Simulation summary

Li4Co3Ti3Sn2O16 [Cm, no. 8] by r²SCAN+U -> magnetic moment 1.00 μB/formula unit